Simulation summary

r²SCAN gives IrNi5 (Cmmm) a softest optical mode frequency at q = 0 (negative if unstable) of 146.2 cm-1.
PET-MAD-S 1.6 (machine-learned potential) gives Hf2RuPdP2 (I-42d) a softest optical mode frequency at q = 0 (negative if unstable) of 81.60 cm-1.
SevenNet-0 (machine-learned potential) gives Ba2ScAgO4 (P4/mmm) a softest optical mode frequency at q = 0 (negative if unstable) of 66.68 cm-1.
EAM (force field) gives Ti4Co3Cu (Pmmm) (+3% shear strain between [100] and [010]) a softest optical mode frequency at q = 0 (negative if unstable) of 18.83 cm-1.
GGA-PBEsol gives Ni2Cu2Al (I4/mmm) a softest optical mode frequency at q = 0 (negative if unstable) of 164.6 cm-1.
r2SCAN+D3(BJ) predicts that C4H6N4O4 (R-3) (at 6 GPa) has a softest optical mode frequency at q = 0 (negative if unstable) of 56.79 cm-1.
HISS predicts that CaCd2ZnTe4 (R3m) has a softest optical mode frequency at q = 0 (negative if unstable) of 17.34 cm-1.
GGA-PBEsol gives HfZr2Au (P4/mmm) a softest optical mode frequency at q = 0 (negative if unstable) of 73.07 cm-1.
r²SCAN gives ScZrRhCu (F-43m) (+1.5% biaxial strain in the (001) plane) a softest optical mode frequency at q = 0 (negative if unstable) of 72.39 cm-1.
HSE gives PtSe (R3m) a softest optical mode frequency at q = 0 (negative if unstable) of 80.91 cm-1.
r2SCAN+D3(BJ) gives AgZnCl3 (Cmc21) a softest optical mode frequency at q = 0 (negative if unstable) of 17.24 cm-1, a mean clamped-ion dielectric constant of 3.297 and a long-wavelength index of refraction (isotropic average) of 1.816.
HSE gives ZrCu3S4 (P-43m) a softest optical mode frequency at q = 0 (negative if unstable) of 54.89 cm-1.
r²SCAN gives TiNbO4 (I-4m2) (+2% uniaxial strain along [001]) a softest optical mode frequency at q = 0 (negative if unstable) of 75.63 cm-1.
GGA-PBEsol predicts that Mo2SnP (Pmn21) has a softest optical mode frequency at q = 0 (negative if unstable) of 73.40 cm-1.
r²SCAN predicts that MgSc2HfN4 (P2/m) has a softest optical mode frequency at q = 0 (negative if unstable) of 128.1 cm-1.
EAM (force field) predicts that Ta3Co2Mo4 (P-3m1) has a softest optical mode frequency at q = 0 (negative if unstable) of 76.35 cm-1.
MACE-MPA-0 (machine-learned potential) predicts that Fe8Ga (I4/mmm) has a softest optical mode frequency at q = 0 (negative if unstable) of 120.2 cm-1.
r²SCAN predicts that Mg2Zn5S7 (R3m) (on the lattice of Mg2Cd5S7) has a softest optical mode frequency at q = 0 (negative if unstable) of 33.93 cm-1.
LDA predicts that NaHS (P21/m) has a softest optical mode frequency at q = 0 (negative if unstable) of 76.41 cm-1.
PET-OMat-S+D3(BJ) (machine-learned potential) predicts that Xe (P63/mmc) has a softest optical mode frequency at q = 0 (negative if unstable) of 16.67 cm-1.
HISS predicts that YNi4Ge (Cmmm) has a softest optical mode frequency at q = 0 (negative if unstable) of 97.24 cm-1.
HSE predicts that TiV2Fe (Immm) has a softest optical mode frequency at q = 0 (negative if unstable) of 194.1 cm-1.
r²SCAN predicts that rock-salt InP (Fm-3m) (-1% biaxial strain in the (110) plane) has a softest optical mode frequency at q = 0 (negative if unstable) of 156.4 cm-1.
GGA-PBEsol predicts that Sr4IrAu (P4/mmm) has a softest optical mode frequency at q = 0 (negative if unstable) of 38.48 cm-1.
r²SCAN predicts that CdCN2 (I-42d) has a softest optical mode frequency at q = 0 (negative if unstable) of 24.95 cm-1.
WC gives KCl2 (I4/mmm) a softest optical mode frequency at q = 0 (negative if unstable) of 34.16 cm-1.
HSE06+D3(BJ) gives Bi2Te3-type In2Te3 (R-3m) (+2.4% uniaxial strain along [0001]) a softest optical mode frequency at q = 0 (negative if unstable) of -43.00 cm-1.
GGA-PBEsol predicts that Sr2Bi2O7 (Imma) (+1% biaxial strain in the (010) plane, other dimensions held) has a softest optical mode frequency at q = 0 (negative if unstable) of 38.39 cm-1.
WC predicts that SrInP (P3m1) has a softest optical mode frequency at q = 0 (negative if unstable) of 106.1 cm-1.
SevenNet-0 (machine-learned potential) predicts that YInV2O8 (I-4) has a softest optical mode frequency at q = 0 (negative if unstable) of 110.3 cm-1.
LDA predicts that Cs2MgBrClI2 (Immm) has a softest optical mode frequency at q = 0 (negative if unstable) of 32.36 cm-1, a mean clamped-ion dielectric constant of 3.510 and a long-wavelength index of refraction (isotropic average) of 1.873.
HSE predicts that SbTeO (I4/mmm) has a softest optical mode frequency at q = 0 (negative if unstable) of -158.4 cm-1.